Simulation summary

| formula | symmetry | method | remark | result |
|---|---|---|---|---|
| LuSe<sub>2</sub> | No. 59 | GGA-PBEsol | - | unit cell volume 126.9 Å³; number of atoms in the cell 6 |
| AgAl<sub>2</sub>Cr | No. 129 | r²SCAN | - | unit cell volume 714.2 Å³; number of atoms in the cell 48 |
| β-lithium orthotantalate | - | MACE-MPA-0 (machine-learned potential) | - | unit cell volume 620.4 Å³; number of atoms in the cell 64 |
| K2BaTa2O7 | I4/mmm | r²SCAN | - | unit cell volume (Z = 2) 353.3 Å³; volume per atom 14.72 Å³ |
| AuMnS2 | R-3m | HSE | doubtful: it relaxed to a cell whose proportions differ from the given one's by over 8% | unit cell volume (hexagonal axes) 249.1 Å³; number of atoms in the cell 12 |
| Hf3NbC4 | Pm-3m | GGA-PBEsol | - | unit cell volume 95.04 Å³; number of formula units Z 1; volume per atom 11.88 Å³ |
| AgTe<sub>3</sub> | No. 18 | r²SCAN | - | unit cell volume (Z = 4) 548.3 Å³; volume per atom 34.27 Å³ |
| Al<sub>4</sub>CuInO<sub>8</sub> | No. 160 | GGA-PBEsol | - | unit cell volume (hexagonal axes) 419.3 Å³; number of formula units Z 3 |
| Bi<sub>2</sub>Ru | No. 58 | r²SCAN+rVV10 | - | unit cell volume 142.3 Å³; number of formula units Z 2 |
| face-centered cubic rhodium | - | r²SCAN | - | unit cell volume 55.10 Å³; number of atoms in the cell 4; volume per atom 13.78 Å³ |
| PtNi6Cu | P4/mmm | GGA-PBEsol | - | unit cell volume 89.00 Å³; number of atoms in the cell 8 |
| cadmium telluride | No. 181 | revPBE | - | unit cell volume 201.1 Å³; number of atoms in the cell 6 |
| GaO<sub>4</sub>ScZn | No. 160 | DFT-LDA | - | unit cell volume (hexagonal axes) 228.8 Å³; number of formula units Z 3 |
| CdCl<sub>6</sub>CuLi<sub>2</sub> | No. 15 | r²SCAN+U | - | unit cell volume (Z = 4) 885.6 Å³ |
| BaLiPo<sub>3</sub> | No. 63 | r²SCAN+rVV10 | - | unit cell volume 690.4 Å³; number of atoms in the cell 20 |
| face-centered cubic silver | - | DFT-LDA | - | unit cell volume 64.00 Å³; number of atoms in the cell 4 |
| CdCl2-type nickel chloride | - | MACE-MPA-0 (a learned potential that was trained on PBE), at its own relaxed structure and not DFT's | - | unit cell volume (hexagonal axes) 213.8 Å³; number of formula units Z 3 |
| Mo<sub>3</sub>N<sub>6</sub>W | No. 193 | r²SCAN | - | unit cell volume (20 atoms) 214.2 Å³; volume per atom 10.71 Å³ |
| Ca<sub>2</sub>O<sub>9</sub>Sr<sub>7</sub> | No. 10 | r²SCAN | - | unit cell volume 603.7 Å³; number of formula units Z 2 |
| MgO<sub>2</sub>Zn | No. 129 | r²SCAN | - | unit cell volume 76.16 Å³; number of formula units Z 2; volume per atom 9.520 Å³ |
| La5Si2BO13 | Pm | r²SCAN | - | unit cell volume 571.6 Å³; number of formula units Z 2 |
| AlB2-type manganese diboride | No. 191 | r²SCAN+rVV10 | - | unit cell volume 23.46 Å³; number of formula units Z 1 |
| Heusler LiPd2Ge | Fm-3m | GGA-PBEsol | - | unit cell volume (Z = 4) 214.6 Å³ |
| V3W | Cmcm | r²SCAN+rVV10 | - | unit cell volume 220.3 Å³; number of atoms in the cell 16 |
| wurtsalt ZnZrN2 | P3m1 | HSE | - | unit cell volume 48.96 Å³; number of formula units Z 1 |
| Fe<sub>2</sub>Pt<sub>9</sub>Zn | No. 123 | r²SCAN | - | unit cell volume (12 atoms) 176.2 Å³ |
| GeHf<sub>2</sub> | No. 140 | PET-OMat-S (machine-learned potential) | - | unit cell volume (Z = 4) 233.2 Å³ |
| CrMnNa<sub>2</sub>Te<sub>4</sub> | No. 10 | r²SCAN+rVV10 | - | unit cell volume (Z = 1) 210.1 Å³ |
| CdHgTe<sub>4</sub>Zn<sub>2</sub> | No. 8 | HSE | - | unit cell volume 512.2 Å³; number of atoms in the cell 16 |
| B<sub>2</sub>Fe<sub>2</sub>Gd | No. 139 | PET-OMat-S (machine-learned potential) | - | unit cell volume 125.3 Å³; number of formula units Z 2; volume per atom 12.53 Å³ |
| TmAu3Al7 | R-3c | r²SCAN | - | unit cell volume (hexagonal axes) 1166 Å³; number of formula units Z 6; volume per atom 17.67 Å³ |
| rocksalt calcium oxide | - | GGA-PBEsol | doubtful | unit cell volume 108.9 Å³; number of atoms in the cell 8; volume per atom 13.62 Å³ |